Calculated properties

| Compound | Symmetry | Theory | Remark | Result |
|---|---|---|---|---|
| AuRh₂Ge | Fm-3m, #225 | PBEsol+SOC | - | unit cell volume (16 atoms) 233.5 Å³ |
| GaBi₂AgO₅ | Pc, #7 | r2SCAN+rVV10 | - | volume of the conventional unit cell (Z = 2) 268.0 Å³ |
| Ag4RhNi | I422 | HSE06 | - | cell volume 204.0 Å³; number of atoms in the cell 12 |
| Heusler SnCuNi₂ | - | GGA-PBE | - | cell volume 215.2 Å³; number of atoms in the cell 16 |
| Hg₃MgSeTe₃ | P4/mmm, #123 | PET-OMat-S (machine-learned potential) | - | unit cell volume 220.4 Å³; number of formula units Z 1 |
| SnCu₂GeO₆ | Pmm2, #25 | rVV10 | not the ground state; doubtful: two programs disagree under rVV10 | unit cell volume 125.9 Å³; number of formula units Z 1 |
| Al | Fm-3m | MACE-MPA-0 (machine-learned potential) | - | unit cell volume 65.88 Å³; number of atoms in the cell 4 |
| zinc-blende gallium nitride | F-43m, #216 | PET-OMat-S (machine-learned potential) | - | unit cell volume 94.06 Å³; number of formula units Z 4 |
| CoLa₃O | P-3m1, #164 | r²SCAN | - | volume of the conventional unit cell 262.2 Å³; number of formula units Z 2 |
| germanium telluride | Ibam, #72 | r2SCAN+rVV10 | - | unit cell volume (Z = 8) 574.3 Å³ |
| RhFeLaP₂ | I-4m2, #119 | r²SCAN | - | unit cell volume 173.8 Å³; number of formula units Z 2 |
| CrRbBr₃ | P-1, #2 | r2SCAN+U+rVV10 | - | unit cell volume 303.3 Å³; number of formula units Z 2; volume per atom 30.33 Å³ |